Compound; Symmetry; Method; Volume of the unit cell [Å³]; Number of atoms in the cell
cesium strontium iodide; No. 63; r2SCAN+rVV10; 929.8; 20